DFT results

When Sr2PtCu (space group Amm2) is calculated with DFT (r2SCAN), the real permittivity ε′ at 633 nm is -1.1 and the ε2 at 633 nm is 13.

When an excess electron self-trapped as a small polaron in HgMgSi2P4 (space group I-4, No. 82) is calculated with DFT (r2SCAN) (remark: no self-trapped carrier was found), the energy gain upon self-trapping is 0.00 eV.

When CsGeVCl6 (space group P312, No. 149) is calculated with r2SCAN+U+rVV10, the formation energy per atom is -1.46 eV atom⁻¹.

When Cu on Mg's site in Mg3Sb2 (space group P-3m1) (site 2d at 1/3 2/3 0.37) is calculated with hybrid DFT (HSE06), the (0/−1) CTL above the VBM is 0.00 eV and the (0/−1) CTL below the CBM is 0.62 eV.

When Na8HfP4 (space group Fd-3m) is calculated with DFT (r2SCAN), the atomization energy per atom with SOC is 2.83 eV atom⁻¹.

We ran DFT (r2SCAN) on AlNi4Mn (space group C2/m, No. 12) and found that its Mn-site Vzz is -1.55 ×10²¹ V/m², its electric field gradient asymmetry η at the manganese nucleus is 0.48, its magnitude of CQ(Mn) is 12.4 MHz, its maximum manganese nuclear quadrupole resonance (NQR) frequency is 3.56 MHz, its Al-site Vzz is -0.32 ×10²¹ V/m² and its electric field gradient asymmetry η at the aluminum nucleus is 0.12.

We ran r2SCAN+rVV10 on Tl2HfI5Br (space group I4mm) and found that its calculated min. direct gap (incl. SOC) is 1.86 eV.

When Sn3AlPt12 (space group P4/mmm, No. 123) is calculated with DFT (r2SCAN), the platinum 5d density of states at the Fermi energy per eV per platinum atom is 0.44, the aluminum 3p density of states at the Fermi energy per eV per aluminum atom is 0.021, the tin 5s density of states at the Fermi energy per eV per tin atom is 0.00 and the tin 5p density of states at the Fermi energy per eV per tin atom is 0.037.

When the (101) surface of Y5Ru4Ni (space group P4/mmm) (13.2 Å film) is calculated with hybrid DFT (HSE06) (remark: doubtful: it includes the strain energy of another functional's geometry), the surface energy σ is 1.97 J/m2.

When Sr2AuO3 (space group Immm) is calculated with DFT (r2SCAN), the absorption cross section per particle volume (C_abs/V) for a small sphere immersed in water, 400 to 700 nm is 21 μm²/μm³ and the absorption cross section per particle volume (C_abs/V) for a small sphere immersed in water, 700 to 1350 nm is 1.6 μm²/μm³.

When PNF2 (space group Cmc2_1, No. 36) is calculated with r2SCAN+rVV10 shifted to the HSE06 gap, the long-wavelength limit of the optical refractive index n∞ is 1.53, the electronic contribution to the dielectric constant is 2.35, the index of refraction at 589 nm is 1.54, the birefringence in the long-wavelength limit is 0.152, the double refraction for 589 nm light is 0.162 and the Abbe coefficient is 71. In experiments on PNF2 (P21/c), the refractive index is 1.46 (at 589 nm, greatest principal value).

We ran DFT-PBEsol on Nb2Lu5LaO14 (space group C2/m, No. 12) (remark: doubtful: the cell and its end members may not have kept one structure) and found that its excess enthalpy over a mechanical mixture of Cmcm La3NbO7 and Cmcm Lu3NbO7 is -23.26 meV/atom.